| Crystal | Space group | Method | R(450 nm) [%] | R(550 nm) [%] | R(633 nm) [%] | R(650 nm) [%] |
|---|---|---|---|---|---|---|
| V3Fe4Al | Pmmm | r2SCAN | 50 | 47 | 51 | 52 |